crystal & symmetry & method & remark & K/G & longitudinal wave velocity [km s⁻¹] & transverse sound velocity [km s⁻¹] & average speed of sound [km s⁻¹] & T$_{Debye}$ [K] & minimum lattice thermal conductivity κ$_{min}$ [W/m·K] \\
\hline
MnNi2PtN & P4/mmm & r2SCAN & metallic, and in good metals electrons carry most of the heat & 2.36 & 5.39 & 2.80 & 3.14 & 417 & 1.2 \\